Simulation summary

| Compound | Symmetry | Theory | Calculated band gap [eV] |
|---|---|---|---|
| Zn4SeS3 | P-43m | HSE06 | 2.95 |